DFT results

Task: estimate the r2SCAN+rVV10 result for C4H3AgN2O (P2_1/c).
Answer: vibrational entropy at 50 K 23 J/(mol K), vibrational entropy at 100 K 55 J/(mol K), vibrational entropy at 200 K 108 J/(mol K), vibrational entropy at 298 K 150 J/(mol K), vibrational entropy at 600 K 256 J/(mol K) and vibrational entropy at 1000 K 362 J/(mol K)

Q: What does r2SCAN+rVV10 give for Sr5Si2P6 (Pbam)?
A: The vibrational entropy at 50 K is 35 J/(mol K), the vibrational entropy at 100 K is 122 J/(mol K), the vibrational entropy at 200 K is 278 J/(mol K), the vibrational entropy at 298 K is 391 J/(mol K), the vibrational entropy at 600 K is 606 J/(mol K) and the vibrational entropy at 1000 K is 770 J/(mol K).

Task: estimate the r²SCAN result for Ba2NF (R-3m).
Answer: vibrational entropy at 50 K 24.0 J/(mol K), vibrational entropy at 100 K 64.0 J/(mol K), vibrational entropy at 200 K 120.8 J/(mol K), vibrational entropy at 298 K 157.6 J/(mol K), vibrational entropy at 600 K 225.6 J/(mol K) and vibrational entropy at 1000 K 276.0 J/(mol K)

Task: estimate the r2SCAN+rVV10 result for NH4TcO4 (I4_1/a).
Answer: vibrational entropy at 50 K 23 J/(mol K), vibrational entropy at 100 K 58 J/(mol K), vibrational entropy at 200 K 123 J/(mol K), vibrational entropy at 298 K 172 J/(mol K), vibrational entropy at 600 K 281 J/(mol K) and vibrational entropy at 1000 K 378 J/(mol K)

Task: estimate the r²SCAN result for KNd2NbO6 (C2/m).
Answer: vibrational entropy at 50 K 15 J/(mol K), vibrational entropy at 100 K 60 J/(mol K), vibrational entropy at 200 K 150 J/(mol K), vibrational entropy at 298 K 224 J/(mol K), vibrational entropy at 600 K 378 J/(mol K) and vibrational entropy at 1000 K 500 J/(mol K)

Task: estimate the r2SCAN+U result for Sr2FeGaO5 (Cmc2_1).
Answer: vibrational entropy at 50 K 13.5 J/(mol K), vibrational entropy at 100 K 53.1 J/(mol K), vibrational entropy at 200 K 135.0 J/(mol K), vibrational entropy at 298 K 201.6 J/(mol K), vibrational entropy at 600 K 341.1 J/(mol K) and vibrational entropy at 1000 K 451.8 J/(mol K)

Task: estimate the r²SCAN result for Rb4PbO4 (P-1).
Answer: vibrational entropy at 50 K 61.2 J/(mol K), vibrational entropy at 100 K 144.0 J/(mol K), vibrational entropy at 200 K 260.1 J/(mol K), vibrational entropy at 298 K 339.3 J/(mol K), vibrational entropy at 600 K 487.8 J/(mol K) and vibrational entropy at 1000 K 600.3 J/(mol K)

Task: estimate the r2SCAN+rVV10 result for NaCl-type caesium hydride (CsH).
Answer: vibrational entropy at 50 K 21.8 J/(mol K), vibrational entropy at 100 K 38.0 J/(mol K), vibrational entropy at 200 K 57.6 J/(mol K), vibrational entropy at 298 K 72.0 J/(mol K), vibrational entropy at 600 K 102.4 J/(mol K) and vibrational entropy at 1000 K 126.8 J/(mol K)

Task: estimate the r²SCAN result for CsNa2Be6(BO3)5 (C2).
Answer: vibrational entropy at 50 K 41 J/(mol K), vibrational entropy at 100 K 113 J/(mol K), vibrational entropy at 200 K 264 J/(mol K), vibrational entropy at 298 K 403 J/(mol K), vibrational entropy at 600 K 757 J/(mol K) and vibrational entropy at 1000 K 1079 J/(mol K)

Task: estimate the r²SCAN result for K5ThF9 (Cmc2_1).
Answer: vibrational entropy at 50 K 57 J/(mol K), vibrational entropy at 100 K 168 J/(mol K), vibrational entropy at 200 K 354 J/(mol K), vibrational entropy at 298 K 486 J/(mol K), vibrational entropy at 600 K 736 J/(mol K) and vibrational entropy at 1000 K 924 J/(mol K)

Q: What does r²SCAN give for RhBO3 (R-3c)?
A: The vibrational entropy at 50 K is 1.5 J/(mol K), the vibrational entropy at 100 K is 9.0 J/(mol K), the vibrational entropy at 200 K is 33.5 J/(mol K), the vibrational entropy at 298 K is 58.5 J/(mol K), the vibrational entropy at 600 K is 121.0 J/(mol K) and the vibrational entropy at 1000 K is 177.5 J/(mol K).

Q: What does r²SCAN give for Ba2(O2)F2 (C2/m)?
A: The vibrational entropy at 50 K is 21.6 J/(mol K), the vibrational entropy at 100 K is 64.8 J/(mol K), the vibrational entropy at 200 K is 138.6 J/(mol K), the vibrational entropy at 298 K is 190.2 J/(mol K), the vibrational entropy at 600 K is 288.0 J/(mol K) and the vibrational entropy at 1000 K is 363.0 J/(mol K).

Q: What does r2SCAN+rVV10 give for Zn4MnTe5 (I-4)?
A: The vibrational entropy at 50 K is 69 J/(mol K), the vibrational entropy at 100 K is 170 J/(mol K), the vibrational entropy at 200 K is 316 J/(mol K), the vibrational entropy at 298 K is 410 J/(mol K), the vibrational entropy at 600 K is 581 J/(mol K) and the vibrational entropy at 1000 K is 708 J/(mol K).

Task: estimate the r2SCAN+U result for ordered spinel lithium pentaferrite (LiFe5O8).
Answer: vibrational entropy at 50 K 7 J/(mol K), vibrational entropy at 100 K 42 J/(mol K), vibrational entropy at 200 K 141 J/(mol K), vibrational entropy at 298 K 237 J/(mol K), vibrational entropy at 600 K 445 J/(mol K) and vibrational entropy at 1000 K 616 J/(mol K)

Q: What does r²SCAN give for Zr5Sb3As (P6_3/mcm)?
A: The vibrational entropy at 50 K is 30.6 J/(mol K), the vibrational entropy at 100 K is 109.8 J/(mol K), the vibrational entropy at 200 K is 235.8 J/(mol K), the vibrational entropy at 298 K is 319.5 J/(mol K), the vibrational entropy at 600 K is 472.5 J/(mol K) and the vibrational entropy at 1000 K is 586.8 J/(mol K).

Task: estimate the r²SCAN result for AuInO2 (R-3m).
Answer: vibrational entropy at 50 K 15.6 J/(mol K), vibrational entropy at 100 K 38.4 J/(mol K), vibrational entropy at 200 K 76.8 J/(mol K), vibrational entropy at 298 K 106.8 J/(mol K), vibrational entropy at 600 K 168.8 J/(mol K) and vibrational entropy at 1000 K 218.0 J/(mol K)